DFT results

Calculations on a dilute Cu dopant in Ti4SiC2 (#63) with DFT-r2SCAN yield a heat of solution of Cu of -0.01 eV, a heat of solution of Cu at saturation of 0.01 eV, a change of volume by one atom of Cu of 0.0 Å³ and an excess of the heat at saturation over that from the element of 0.03 eV.